crystal	symmetry	method	remark	result
Y2MgTe4	R-3m	rev-vdW-DF2	-	cell volume (hexagonal axes, 21 atoms) 668.0 Å³; volume per atom 31.81 Å³
zinc(II) sulfide	P3m1	MACE-MPA-0 (machine-learned potential)	-	unit cell volume (44 atoms) 889.4 Å³; volume per atom 20.21 Å³
AlB2As3	P3m1	r2SCAN	-	cell volume V (Z = 1) 99.77 Å³
Au4NBr	P-43m	LDA	-	unit-cell volume 131.3 Å³; number of formula units Z 1
ZnCd2O3	P-6m2	optB86b-vdW	-	unit cell volume 173.5 Å³; number of formula units Z 2
Fr3Fe2Br8	Cm	r2SCAN+U+rVV10	-	unit cell volume 1001 Å³; number of formula units Z 2
Zr2CaPbO6	P4/mmm	LDA	-	volume of the conventional unit cell (Z = 1) 136.3 Å³
InAg2Au	I-4m2	optB88-vdW	-	conventional cell volume 150.8 Å³; number of atoms in the cell 8; volume per atom 18.85 Å³
NbCuCs2Se4	Fddd	r2SCAN-L	-	volume of the conventional unit cell 2222 Å³; number of atoms in the cell 64
CeNiAl	P-62m	r2SCAN+rVV10	-	cell volume (9 atoms) 162.2 Å³
In2Se5	C2/m	rev-vdW-DF2	-	cell volume (Z = 2) 384.1 Å³; volume per atom 27.44 Å³
Ti2SiO6	C2	rigid-ion Morse (force field)	-	unit-cell volume 298.3 Å³; number of atoms in the cell 18
In2SnAu	Pm	HSE06	doubtful: it relaxed to a cell whose proportions differ from the given one's by over 8%	volume of the unit cell (Z = 1) 100.1 Å³
PtFe3H	Pm-3m	r2SCAN	-	cell volume 53.65 Å³; number of formula units Z 1; volume per atom 10.73 Å³
NiFeSi2	Cm	r2SCAN	-	volume of the conventional unit cell (8 atoms) 86.88 Å³
Al4Sb3As	Pm-3m	LDA	-	conventional cell volume 171.9 Å³; number of formula units Z 1; volume per atom 21.49 Å³